BaSiO3 (001) [P212121] covered by ZnSe (100) [F-43m]; r2SCAN+rVV10; work of separation (WoS): 0.819 J/m^2; shortest interatomic distance across the interface: 1.94 Å; interface dipole potential step ΔV: 2.21 eV
Pnma LaAsTe(001) on Pnma Sb2Se3(101); r2SCAN+rVV10; work of separation (WoS): 0.51 J/m^2; shortest interatomic distance across the interface: 2.85 Å; interface dipole potential step ΔV: -0.76 eV
Au(001) on Nb2O5(111) (B-type pentoxide structure); r2SCAN+rVV10 (remark: this method failed a lab check: a work of adhesion's change between two substrates); interfacial cleavage energy: 0.590 J/m^2; adhesion work (no more than twice the surface energy of the metal): 0.585 J/m^2; contact angle θ: 125 degrees
Sb(0001) on NaTaO3(120) (orthorhombic perovskite structure); r2SCAN+rVV10 (remark: this method failed a lab check: a work of adhesion's change between two substrates); interfacial cleavage energy: 0.240 J/m^2; adhesion work (no more than twice the surface energy of the metal): 0.236 J/m^2
Fm-3m ThN(100) on F-43m AlAs(100); r2SCAN+rVV10 (remark: this method failed a lab check: work of separation); work of separation (WoS): 1.74 J/m^2
Pm-3m SrTl(110) on P4/nmm BiOBr(001); r2SCAN+rVV10 (remark: this method failed a lab check: work of separation); work of separation (WoS): 0.57 J/m^2
La2O2S (0001) [P-3m1] covered by MgI2 (0001) [P-3m1]; r2SCAN+rVV10; work of separation (WoS): 0.310 J/m^2; shortest interatomic distance across the interface: 3.66 Å; interface dipole potential step ΔV: -0.262 eV
AlN (11-20) [P63mc] covered by ZnS (110) [F-43m]; r2SCAN+rVV10; work of separation (WoS): 1.03 J/m^2; shortest interatomic distance across the interface: 1.95 Å; interface dipole potential step ΔV: 0.638 eV
Nb(110) on Si-ended Ti3SiC2(0001) (312 MAX structure); r2SCAN+rVV10 (remark: this method failed its lab check); interfacial cleavage energy: 4.94 J/m^2; adhesion work (no more than twice the surface energy of the metal): 4.94 J/m^2; contact angle θ: 7 degrees
Imma Ca3GeO(100) on R-3c AlF3(10-14); r2SCAN+rVV10; work of separation (WoS): 1.05 J/m^2; shortest interatomic distance across the interface: 2.28 Å; interface dipole potential step ΔV: -3.15 eV
MgAl2Se4 (0001) [R-3m] covered by AgInS2 (110) [I-42d]; r2SCAN+rVV10; work of separation (WoS): 0.18 J/m^2; shortest interatomic distance across the interface: 3.50 Å; interface dipole potential step ΔV: 0.12 eV
MoSi2 (001) [I4/mmm] covered by V3Si (100) [Pm-3n]; r2SCAN+rVV10; work of separation (WoS): 4.52 J/m^2; shortest interatomic distance across the interface: 2.34 Å; junction contact potential: -0.97 eV
GeTe (110) [Fm-3m] covered by BeS (110) [F-43m]; r2SCAN+rVV10; work of separation (WoS): 0.24 J/m^2; shortest interatomic distance across the interface: 3.34 Å; interface dipole potential step ΔV: 0.03 eV
CuZn (110) on top of lithium niobate-structured LiNbO3 (11−20); r2SCAN+rVV10 (remark: this method failed a lab check: a work of adhesion's change between two substrates); interfacial cleavage energy: 0.74 J/m^2; adhesion work (no more than twice the surface energy of the metal): 0.74 J/m^2; contact angle θ: 123 degrees
Cu2O (111) [Pn-3m] covered by Ba3As2O8 (0001) [R-3m]; r2SCAN+rVV10; work of separation (WoS): 0.967 J/m^2; shortest interatomic distance across the interface: 1.92 Å; interface dipole potential step ΔV: -2.59 eV
Ni (111) on top of delafossite-structured CuAlO2 (01−12); r2SCAN+rVV10 (remark: this method failed a lab check: a work of adhesion's change between two substrates); interfacial cleavage energy: 1.47 J/m^2; adhesion work (no more than twice the surface energy of the metal): 1.47 J/m^2; contact angle θ: 114 degrees
P6/mmm YSi2(10-11) on P-62m CaP(10-10); r2SCAN+rVV10 (remark: this method failed a lab check: work of separation); work of separation (WoS): 1.32 J/m^2
BiInO3 (100) [Pna21] covered by Co2Si (101) [Pnma]; r2SCAN+rVV10 (remark: this method failed a lab check: work of separation); work of separation (WoS): 2.12 J/m^2
P63mc BeO(10-10) on Pmc21 AlInN2(110) [wurtzite (10-10)]; r2SCAN+rVV10; work of separation (WoS): 1.01 J/m^2; shortest interatomic distance across the interface: 1.74 Å; interface dipole potential step ΔV: -0.315 eV
ZnF2 (100) [P42/mnm] covered by TiO2 (101) [I41/amd]; r2SCAN+rVV10; work of separation (WoS): 0.84 J/m^2; shortest interatomic distance across the interface: 1.87 Å; interface dipole potential step ΔV: -0.21 eV
P31c Si3N4(10-10) on P21/c Ba3P14(10-1); r2SCAN+rVV10; work of separation (WoS): 1.09 J/m^2; shortest interatomic distance across the interface: 1.70 Å; interface dipole potential step ΔV: 1.42 eV
CaO (100) [Fm-3m] covered by Mo3Ge (100) [Pm-3n]; r2SCAN+rVV10 (remark: this method failed a lab check: work of separation); work of separation (WoS): 1.63 J/m^2
Ta (110) on top of B-type pentoxide-structured Ta2O5 (100); r2SCAN+rVV10 (remark: this method failed a lab check: a work of adhesion's change between two substrates); interfacial cleavage energy: 2.47 J/m^2; adhesion work (no more than twice the surface energy of the metal): 2.47 J/m^2; contact angle θ: 98 degrees
Pbcn Mo2C(010) on Im-3m V(110); r2SCAN+rVV10; work of separation (WoS): 5.41 J/m^2; shortest interatomic distance across the interface: 2.07 Å; junction contact potential: -0.609 eV
P63/mmc PtSb(10-11) on Fm-3m Li2Te(111); r2SCAN+rVV10 (remark: this method failed a lab check: work of separation); work of separation (WoS): 0.871 J/m^2
Al (100) [Fm-3m] covered by NiMnSb (110) [F-43m], coincidence cell 3; r2SCAN+rVV10; work of separation (WoS): 2.04 J/m^2; shortest interatomic distance across the interface: 2.32 Å; junction contact potential: 0.224 eV
GeSb2Te4 (0001) [R-3m] covered by SrV2O6 (100) [Pnma]; r2SCAN+rVV10; work of separation (WoS): 0.20 J/m^2; shortest interatomic distance across the interface: 2.90 Å; interface dipole potential step ΔV: 1.73 eV
F-43m ZnS(100) on Fm-3m MgSe(100); r2SCAN+rVV10; work of separation (WoS): 0.924 J/m^2; shortest interatomic distance across the interface: 2.64 Å; interface dipole potential step ΔV: 0.688 eV
P63/mmc AuSn(0001) on Pm-3m LaCd(110); r2SCAN+rVV10; work of separation (WoS): 2.15 J/m^2; shortest interatomic distance across the interface: 2.68 Å; junction contact potential: 1.03 eV
MnF2 (101) [P42/mnm] covered by HfSiO4 (110) [I41/amd]; r2SCAN+rVV10; work of separation (WoS): 1.24 J/m^2; shortest interatomic distance across the interface: 1.97 Å; interface dipole potential step ΔV: 1.67 eV
Tl (0001) on top of Sn-ended 211 MAX-structured Zr2SnC (0001); r2SCAN+rVV10; interfacial cleavage energy: 1.39 J/m^2; adhesion work (no more than twice the surface energy of the metal): 0.94 J/m^2; contact angle θ: 0 degrees; interfacial distance: 2.91 Å
CuGaS2 (103) [I-42d] covered by Na3As (10-11) [P63/mmc]; r2SCAN+rVV10; work of separation (WoS): 1.22 J/m^2; shortest interatomic distance across the interface: 2.42 Å; interface dipole potential step ΔV: -2.81 eV